Computed values

- monoclinic Ca₃Ag₂Zn₄ intermetallic in C2/m, no. 12: r²SCAN nearest neighbours (Zn–Zn) 2.52 Å, nearest neighbours (Ag–Zn) 2.63 Å, nearest neighbours (Ca–Zn) 3.16 Å
- triclinic Zr₇O₈N₄ in P1, no. 1: r²SCAN nearest neighbours (Zr–O) 2.07 Å, nearest neighbours (Zr–N) 2.08 Å
- tetragonal Mg₃CaGeN₄ in I4₁/a, no. 88: r²SCAN nearest neighbours (Ge–N) 1.86 Å, nearest neighbours (Mg–N) 1.98 Å, nearest neighbours (Ca–N) 2.54 Å
- Ti2Ru5B4 in Pbam: r²SCAN nearest neighbours (B–B) 1.75 Å, nearest neighbours (Ru–B) 2.12 Å, nearest neighbours (Ti–Ru) 2.62 Å
- RbLiSO3·2H2O in Cm: r²SCAN nearest neighbours (H–O) 0.98 Å, nearest neighbours (S–O) 1.53 Å, nearest neighbours (Li–O) 1.90 Å, nearest neighbours (Rb–O) 3.03 Å
- tetragonal W₂Pd₉Cu intermetallic in P4/mmm, no. 123: r²SCAN nearest neighbours (W–Pd) 2.64 Å, nearest neighbours (Pd–Pd) 2.73 Å, nearest neighbours (Pd–Cu) 2.75 Å
- orthorhombic V₆Cr₅Ga intermetallic in Immm, no. 71: r²SCAN nearest neighbours (V–Cr) 2.50 Å, nearest neighbours (V–Ga) 2.61 Å
- cubic silver magnesium bromide (Ag₆MgBr₈) in Fm-3m, no. 225: r²SCAN+rVV10 nearest neighbours (Mg–Br) 2.71 Å, nearest neighbours (Ag–Br) 2.86 Å